Calculated properties

tetragonal Pt₈Sn in I4/mmm, #139
functional: DFT-HSE06
computed bandgap: 0.00 eV

tetragonal LiAgIn₂Se₄ in I-4, #82, (100) in-plane biaxial strain of +2%
functional: PBE0
computed bandgap: 2.32 eV

cubic Sr₂ScRuO₆ in Fm-3m, #225
functional: DFT-HSE06
remark: not the ground state
computed bandgap: 1.87 eV

rhombohedral ordered In₀.₈Ga₀.₂As₀.₄Sb₀.₆ in R3m, #160
functional: optB88-vdW
computed bandgap: 0.00 eV